Computed values

Calculations on Y₃MgPt₈ [R3m] with r2SCAN yield a calculated electronic band gap of 0.00 eV. With r2SCAN, we obtain for Hf₂PdGa₂ [P4/mbm] a calculated electronic band gap of 0.00 eV. With G0W0@r2SCAN, we obtain for LiInS₂ (lithium indium sulfide) [Pna2₁] (on the r2SCAN structure) a calculated electronic band gap of 3.90 eV. As measured, it has a band gap of 3.57 eV (298 K). Calculations on Rb₂ThPuSe₄ [P2/m] with HSE06 yield a calculated electronic band gap of 0.00 eV. Calculations on CsErZnTe₃ [Cmcm] with HSEsol (remark: 4f levels left out) yield a calculated electronic band gap of 2.01 eV. In the lab, CsErZnTe3 (Cmcm) shows a band gap of 2.12 eV (orthorhombic, approximate). With r2SCAN+U, we obtain for Na₂SrNpF₈ [I-4m2] a calculated electronic band gap of 2.62 eV. With r2SCAN, we obtain for Cs2LiF3 [C2/m] a calculated electronic band gap of 6.88 eV. Calculations on NaMnSeS [Pmmn] with HSE06 yield a calculated electronic band gap of 0.88 eV.